First-principles data

| Formula | Symmetry | Method | Remark | Result |
|---|---|---|---|---|
| MgHg2Zn2Se5 | I-4m2 | HISS | - | volume of the unit cell 514.9 Å³; number of formula units Z 2; volume per atom 25.75 Å³ |
| cubic tantalum(III) nitride | - | r2SCAN | - | unit cell volume 84.96 Å³; number of formula units Z 4 |
| Pb2CdSnS4 | #160 | OFR2 | - | unit-cell volume (hexagonal axes, 24 atoms) 571.0 Å³ |
| Fe2P-type Pd2Ge | - | PBE | - | volume of the unit cell (Z = 3) 140.0 Å³ |
| Nb3WMo2 | #65 | MACE-MPA-0 (machine-learned potential) | - | unit-cell volume 202.5 Å³; number of atoms in the cell 12; volume per atom 16.88 Å³ |
| AlInF4 | C2/c | HSE06 | doubtful | unit cell volume 333.8 Å³; number of atoms in the cell 24 |
| CdZnAlIn3O8 | R3m | SevenNet-l3i5 (machine-learned potential) | - | volume of the conventional unit cell (hexagonal axes) 548.5 Å³; number of atoms in the cell 42 |
| MnCoPd3Cu3 | #25 | PBE | - | conventional cell volume (8 atoms) 108.6 Å³ |
| Ba2GdMoO6 | #12 | r²SCAN+U | - | cell volume V (20 atoms) 303.2 Å³ |
| Ge3N4 | I-43d | LDA | - | unit cell volume 309.5 Å³; number of atoms in the cell 28 |
| Zn3Sb2 | Pn-3m | PBEsol | - | volume of the conventional unit cell (10 atoms) 243.8 Å³; volume per atom 24.38 Å³ |
| SrLaMnTiO6 | #1 | r²SCAN+U | - | volume of the unit cell (20 atoms) 241.8 Å³ |